At the PET-MAD-S 1.6 (machine-learned potential) level, NbSiAs (space group P4/nmm, no. 129) shows a ΔEf of -0.64 eV/atom.
According to DFT-PBE, FeP4 (space group C2221, no. 20) has a theoretical density of 4.20 g/cm3, a decomposition energy ΔEd (compound minus competing phases) of 13 meV atom⁻¹ and an E_coh of 4.16 eV/atom. In the lab, FeP4 (C2221) shows a density of 4.22 g/cm³ (orthorhombic high-pressure (p), 298 K, X-ray density).
According to DFT (r2SCAN), YMnSi (space group Pnma, no. 62) has a theoretical density of 4.96 g/cm3, an E_coh of 4.66 eV/atom and a Fermi-level density of states of 0.80 per eV per atom.
At the DFT-PBEsol level, Na4BaO3 (space group C2/m, no. 12) shows a ΔEf of -1.52 eV/atom.
At the DFT (r2SCAN) level, Ca2Cu2ZnGe3 (space group Amm2, no. 38) shows a theoretical density of 5.38 g/cm3, a decomposition energy ΔEd (compound minus competing phases) of 28 meV atom⁻¹, an E_coh of 3.60 eV/atom and a Fermi-level density of states of 0.36 per eV per atom.
At the the Bethe-Salpeter equation (on r2SCAN's bands) level, RbN4Br (space group I4/mmm) shows an Eb^BSE (lowest singlet exciton) of 1.506 eV, an E(first bright exciton) − E(S1) of 0.000 meV, a total oscillator strength of the lowest bright exciton of 1.16 per nm³ and an oscillator strength of the first bright exciton along its strongest polarization direction of 3.5 per nm³.
At the DFT-PBEsol level, TiSiO4 (space group I-4m2, no. 119) shows a Voigt–Reuss–Hill shear modulus of 25.93 GPa, a Young's modulus (Voigt–Reuss–Hill average) of 72.44 GPa, a Poisson's ratio (Voigt–Reuss–Hill average) of 0.397, an isotropic aggregate VP of 8.972 km s⁻¹ and a S-wave velocity of the polycrystalline material of 3.711 km s⁻¹.
According to r2SCAN+rVV10, NaBa2AgP2 (space group P-6m2, no. 187) has a theoretical density of 4.83 g/cm3 and an E_coh of 3.53 eV/atom.
At the DFT-PBEsol level, La6Ru3I2 (space group P-3m1) shows a theoretical density of 7.01 g/cm3 and a Fermi-level density of states of 0.54 per eV per atom.
At the hybrid DFT (HSE06) level, hexagonal CdSe (external pressure of 2 GPa) shows a calculated Eg^dir of 1.398 eV. Experiment gives CdSe (hexagonal, P63mc) at ambient pressure a band gap of 1.74 eV.
According to DFT-PBE, Na2PdH2 (space group I4/mmm, no. 139) has a ρ0λ along c of 607.5 10⁻¹⁶ Ω m².
According to DFT (LDA), AlB2-type TaB2 (space group P6/mmm) (-3% biaxial strain in the (11-20) plane, other dimensions held) has a calculated band-gap energy of 0.00 eV. As measured, unstrained TaB2 (P6/mmm) has a band gap of 0 eV (metallic, no gap).
According to DFT-PBEsol, AlB2-type HfB2 (applied [1-100]–[11-20] shear of +3%) has an electron-phonon resistivity at 300 K of 4.9 μΩ-cm. As measured, unstrained HfB2 (P6/mmm) has a resistivity of 10 μΩ cm.
According to DFT (r2SCAN), Ca6Ag4Zn3 (space group Cmmm, no. 65) has a total magnetic moment per atom of 0.00 μ_B/atom.
At the DFT (r2SCAN) level, KTaSiO5 (space group P41, no. 76) shows a ΔEf of -2.97 eV/atom.
At the PBEsol+U+V level, NiSnS2Br2 (space group R-3m, no. 166) (element: Ni) shows a mean linear-response U of 6.30 eV, a mean linear-response V (metal–ligand) of 0.13 eV and a d character of the VBM (PBEsol+U+V) of 2 %.